Calculated properties

At the DFT (r2SCAN) level, the Y-Pd-Al compound Y₄Pd₃Al₁₆ [P4/mmm, tetragonal] shows a bulk modulus of 97 GPa.

According to DFT (PBEsol), ordered Sr₀.₅Ca₀.₅PdO₃ [Amm2, orthorhombic] (remark: doubtful) has a mean electronic relative permittivity of 9.502 and a long-wavelength refractive index (mean over directions) of 3.083.

At the DFT (r2SCAN) level, the lanthanum manganese aluminum sulfide La₃MnAlS₇ [P6₃, hexagonal] (at 300 K) shows a lattice thermal conductivity within one 100 nm grain (a) of 1.1 W/(m K), a lattice thermal conductivity within one 100 nm grain (b) of 1.1 W/(m K) and a lattice thermal conductivity within one 100 nm grain (c) of 1.6 W/(m K).

According to r2SCAN+rVV10, RuSi(110) with a LuPd(110) overlayer has a shortest distance across of 2.34 Å and an interface dipole of -1.71 eV.

According to SOGGA11, the lanthanum zinc germanide La₂Zn₃Ge [Pmm2, orthorhombic] has a formation energy of -0.57 eV per atom.

At the DFT (r2SCAN) level, La3Ga4Ge4 [P2/m] shows an electrons per atom (filled shells, La 5d) of 2.1, a band centre from the Fermi level (filled shells, La 5d) of -2.51 eV, an electrons per atom (filled shells, La 4f) of 0.2, a band centre from the Fermi level (filled shells, La 4f) of -1.72 eV, an electrons per atom (filled shells, Ga 4s) of 1.0 and a band centre from the Fermi level (filled shells, Ga 4s) of -7.02 eV.

According to r2SCAN+rVV10, the lithium calcium cerium telluride Li₂CaCeTe₄ [P2/m, monoclinic] has a hole mass (at 12° from the normal to the bc plane) of 0.66 m_e, a hole mass (at 12° from c) of 2.1 m_e and a hole mass (along b) of 2.4 m_e.

At the hybrid DFT (HSE06) level, fluorine on the oxygen site (FO) in glassy Al₂O₃ (remark: this method missed its lab check; a learned potential made the glass) shows a standard deviation over sites of the vertical level above valence band (charge 0 to +1) of 0.39 eV.

At the r2SCAN+rVV10 level, the rubidium sodium tantalum selenide RbNa₂TaSe₄ [I-42m, tetragonal] (remark: has imaginary modes) shows a most imaginary phonon frequency of -39 cm-1, a highest phonon frequency of 295 cm-1 and a highest longitudinal phonon frequency at gamma of 295 cm-1.

According to DFT (r2SCAN), ditantalum silicide [I4/mcm, tetragonal] (+2.4% biaxial strain in the (110) plane) has a strain normal to the (110) plane of -1.644 %.

At the r2SCAN+rVV10 level, IrGe(101) with a V(111) overlayer shows a work of separation of 5.12 J/m², a shortest distance across of 2.38 Å and a contact potential of -1.32 eV.

At the DFT (LDA) level, uranium digermanide [Cmmm, orthorhombic] (+1.5% biaxial strain in the (100) plane) shows a volume of 19.0 Å³ per atom.